Formula & Functional & log10 hours to failure & Dissolution energy of Cu [eV] & Activation energy for copper migration [eV] & Grain boundary energy [J m-2] \\
\hline
2 nm of TiN with Σ5(210) boundaries lined with Sc and Cl & PBE with saddles & 4.10 & 1.29 & 0.552 & 0.143 \\